hexagonal Cr2AlN [P6_3/mmc]; HSEsol (remark: another spin order may be lower); total magnetic moment 5.02 μB/formula unit
Tl2Ba2Bi2Mg11F34 [P-1]; DFT (r2SCAN); total magnetic moment 0.00 μB/formula unit
rhombohedral Cs2AmTe3O12 [R-3m]; DFT (r2SCAN); total magnetic moment 0.00 μB/formula unit
cubic LiScIr2 [Fm-3m]; DFT (r2SCAN); total magnetic moment 0.00 μB/formula unit
L12-ordered Fe3Pt; vdW-DF-cx; total magnetic moment 8.44 μB/formula unit
FeIr3 [Pm-3m]; DFT (r2SCAN); total magnetic moment 0.00 μB/formula unit
3R-AgRhO2; SCAN; total magnetic moment 0.00 μB/formula unit
CaZn(NH2)2F2 [Cmcm]; hybrid DFT (HSE06); total magnetic moment 0.00 μB/formula unit
orthorhombic Cu5ZnPt2O8 [Immm]; r2SCANh (remark: the magnetic order is undecided); total magnetic moment 1.00 μB/formula unit
monoclinic BiScO4 [P2/c]; hybrid DFT (HSE06); total magnetic moment 0.00 μB/formula unit
tetragonal Cu2BeGeS4 [I-4]; DFT (r2SCAN); total magnetic moment 0.00 μB/formula unit
zinc-blende ZnS [F-43m]; DFT (r2SCAN); total magnetic moment 0.00 μB/formula unit
monoclinic Ba3P2S8 [C2/c]; r2SCAN+rVV10; total magnetic moment 0.00 μB/formula unit
WPd2Pt2 [R-3m]; DFT (r2SCAN) (remark: the magnetic order is undecided); total magnetic moment 0.51 μB/formula unit
VO2F [Cc]; r2SCAN+rVV10; total magnetic moment 0.00 μB/formula unit
rhombohedral Ce2Co3Al [R-3m]; DFT (PBE); total magnetic moment 0.00 μB/formula unit